Simulation summary

compound	case	functional	remark	solute segregation energy ΔE<sub>seg</sub> referenced to a bulk-like site in Si [eV]	impurity segregation energy (interface minus bulk Er<sub>3</sub>Si<sub>5</sub>) [eV]	impurity energy in bulk Er<sub>3</sub>Si<sub>5</sub> relative to bulk silicon [eV]	ΔSBH for electrons (doped − undoped) [eV]
Se in place of Si at the interface of Er3Si5(11-21) on Si(001)	1.69×10¹⁴ per cm²	DFT (r2SCAN)	another sort of site lies lower; a lone dopant may differ; an idealized interface; this method failed its lab check	-2.60	0.00	-2.60	-0.27